Compound	Space group	Theory	Calculated excess of the least direct gap over the band gap by G0W0, before the exciton [eV]
CdIn2GeN4	No. 121	G₀W₀@r2SCAN	0.00